When Ni10Ge3O16 in R-3m (temperature: 300) is calculated with Boltzmann equation in the hybrid HSE06 (remark: without scattering by spins), the average lattice thermal conductivity at 300 K from the Boltzmann transport equation (HSE06) is 16.67 W/(m·K), the HSE06-BTE phonon thermal conductivity at 300 K, minimised over all directions is 16.44 W/(m·K) and the lattice thermal conductivity anisotropy ratio κ_max/κ_min at 300 K (BTE, HSE06) is 1.04.